Cu[B(OH)4]Cl [P4/n] | r2SCAN and HSE06 | maximum polar LO phonon wavenumber 3584 cm⁻¹
Pd8SnTe2 [Cm] | r2SCAN meta-GGA | D(E_F) with spin-orbit interaction 0.36 per eV per atom
trigonal HfTiCdN [P-3m1], spin-paired calculation | r2SCAN+rVV10 | calculated density 9.52 g/cm3 | crystal binding energy relative to isolated atoms 5.51 eV atom⁻¹ | electronic density of states at the Fermi level N(E_F) 0.439 per eV per atom
inverse spinel NiFe2O4 [Imma], at 600 K | r2SCAN+U | lattice contribution to the thermal conductivity along a within one grain of size 100 nm 7.7 W/(m·K) | lattice contribution to the thermal conductivity along b within one grain of size 100 nm 6.9 W/(m·K) | intragranular κ_lat along the c axis (grain size 100 nm) 6.8 W/(m·K)
tetragonal CaZr2Rh3 [P4/mmm] | r2SCAN meta-GGA | principal component of the electric field gradient at the calcium site -2.43 ×10²¹ V/m² | EFG asymmetry parameter η at the Ca site 0.00 | size of the Ca NMR quadrupolar coupling C_Q 2.40 MHz | highest NQR transition frequency for Ca 0.513 MHz | principal component of the electric field gradient at the zirconium site 0.72 ×10²¹ V/m² | EFG asymmetry parameter η at the Zr site 0.00
orthorhombic AgSbS [Pnma] | GGA-PBEsol (remark: without LO-TO splitting) | highest-frequency Γ mode without LO–TO splitting 341 cm⁻¹
tetragonal CuIn5Te8 [P-42m] | r2SCAN+rVV10 | Cu phonon band center 116 cm⁻¹ | In phonon band center 114 cm⁻¹ | Te phonon band center 102 cm⁻¹
NaPbF3 [R3c] | r2SCAN meta-GGA | effective mass of conduction electrons within the a–b plane 0.73 mₑ | electron m* (∥ c) 0.68 mₑ
ReO3-type WO3 | r2SCAN meta-GGA | principal component of the electric field gradient at the tungsten site 0.00 ×10²¹ V/m² | principal component of the electric field gradient at the oxygen site 3.33 ×10²¹ V/m² | EFG asymmetry parameter η at the O site 0.00 | size of the O NMR quadrupolar coupling C_Q 2.06 MHz | highest NQR transition frequency for O 0.618 MHz
GaAl2BP4 [R3m], on the lattice of GaAl2BAs4 | PET-OMat-S (machine-learned potential) | lowest optical phonon frequency at Γ (imaginary shown as negative) 81.74 cm⁻¹
tetragonal Ba2Eu2BiAsO [I4mm] | r2SCAN+rVV10 | g(E_F) 0.11 per eV per atom
KS2O3 [Cc], interstitial H, in the growth that favours it most | r2SCAN with HSE06 band edges | defect formation energy E^f for a mid-gap Fermi level 1.38 eV